Computed values

Crystal & Symmetry & Functional & Result \\
\hline
cubic indium mononitride & - & MACE-MPA-0 (machine-learned potential) & volume of the conventional unit cell 129.7 Å³; number of atoms in the cell 8 \\
tetragonal Ga$_{2}$Co$_{5}$Mn & I4/mmm & PBEsol & conventional cell volume (Z = 2) 179.4 Å³; volume per atom 11.21 Å³ \\